First-principles data

compound & symmetry & theory & result \\
\hline
Sn2SSe3 & C2 & r2SCAN+D3(BJ)-ATM & volume of the conventional unit cell (12 atoms) 361.8 Å³; volume per atom 30.15 Å³ \\
GaAlP2 & No. 115 & GFN1-xTB (tight binding) & volume of the conventional unit cell (4 atoms) 87.68 Å³ \\
Ba4Pd4Te3Se & No. 44 & GAM & volume of the conventional unit cell 739.1 Å³; number of formula units Z 2 \\
Ag2Ni3P & No. 166 & PET-OMat-S (machine-learned potential) & volume of the conventional unit cell (hexagonal axes, 18 atoms) 236.2 Å³ \\
Sr2Pt3LiAs4 & P-4m2 & r2SCAN & volume of the conventional unit cell 200.5 Å³; number of formula units Z 1; volume per atom 20.05 Å³ \\
Y6P2As3Sb & C2/m & PET-OMat-S (machine-learned potential) & volume of the conventional unit cell (Z = 2) 598.2 Å³; volume per atom 24.92 Å³ \\
As8Te3 & No. 166 & r2SCAN+D3(BJ) & volume of the conventional unit cell (hexagonal axes, Z = 3) 796.6 Å³; volume per atom 24.14 Å³ \\
U2Pd2Sn & P4/mbm & PBEsol & volume of the conventional unit cell (10 atoms) 210.6 Å³; volume per atom 21.06 Å³ \\
MgHfAg2 & No. 225 & HSE06 & volume of the conventional unit cell (16 atoms) 298.5 Å³ \\
K2PtS & No. 63 & HSE06 & volume of the conventional unit cell (16 atoms) 408.2 Å³ \\
ZnAgCu & I4mm & LDA & volume of the conventional unit cell 80.07 Å³; number of atoms in the cell 6 \\
La2GaSe & No. 63 & r2SCAN+rVV10 & volume of the conventional unit cell (16 atoms) 453.4 Å³ \\